DFT results

Within HSE06+SOC, electrons in AgGaSeS [I212121] is found to have an absolute Seebeck coefficient S(T = 900 K) at doping level N = 1e+18 cm⁻³ of -405 μV K⁻¹, an absolute Seebeck coefficient S(T = 900 K) at doping level N = 1e+19 cm⁻³ of -216 μV K⁻¹ and an absolute Seebeck coefficient S(T = 900 K) at doping level N = 1e+20 cm⁻³ of -77 μV K⁻¹. Within r2SCAN+rVV10, PtC₁₀N₂H₁₀Cl₄ [C2/m, No. 12] is found to have a conduction-band density-of-states effective mass of 5.3 m₀, a 300 K effective density of conduction-band states NC of 3.1e+20 cm^-3, an energy difference between the first and second conduction bands of 1.46 eV, a hole effective mass mp* of 15 m₀, an effective hole mass for density of states calculations of 20 m₀ and a valence band effective density of states Nv at room temperature of 2.3e+21 cm^-3. intermetallic Fe₄Ir (110) [I4/m, No. 87] (9.1 Å thin film) was studied in PBEsol, where its mean nearest-neighbor separation equals 2.426 angstrom, its film thickness t from the outermost nuclear positions equals 8.194 angstrom and its shortest interatomic contact equals 2.380 angstrom. Y2MgCo2 [C2/c] was studied in r2SCAN, where its antiferromagnetic ordering temperature equals 379 K, its mean-field transition temperature TMF equals 868 K and its ΘCW equals 369 K.